Calculated properties

| Crystal | Space group | Theory | Result |
|---|---|---|---|
| CsReBr6 | C2/c | r2SCAN+rVV10 | field gradient Vzz (Cs) -1.67 ×10²¹ V/m²; field gradient's asymmetry (Cs) 0.24; quadrupole coupling size (Cs) 0.138 MHz; highest NQR line (Cs) 0.029 MHz; field gradient Vzz (Re) 8.90 ×10²¹ V/m²; field gradient's asymmetry (Re) 0.61 |
| Mg2Co5NiB2 | P4/mbm | r2SCAN meta-GGA | plasma frequency 2.56 eV; rms Fermi velocity 2.25 ×10⁵ m/s; resistivity times mean free path 21.9 ×10⁻¹⁶ Ω m²; lowest plasma frequency 1.73 eV; highest plasma frequency 3.70 eV; resistivity times mean free path along best axis 11.0 ×10⁻¹⁶ Ω m² |
| Ba3AgAl | P2_1/m | r2SCAN meta-GGA | elastic constant (C44) 8.4 GPa; elastic constant (C55) 6.1 GPa; elastic constant (C66) 9.0 GPa; elastic constant (C15) 0.9 GPa; elastic constant (C25) 0.3 GPa; elastic constant (C35) -1.4 GPa |
| TlSe-type InGaSe2 | I4/mcm | HSE06+SOC | undoped Seebeck coefficient with scattering by density of states (300 K) -154 μV/K; undoped Seebeck coefficient with scattering by density of states (600 K) -106 μV/K; undoped Seebeck coefficient with scattering by density of states (900 K) -91 μV/K |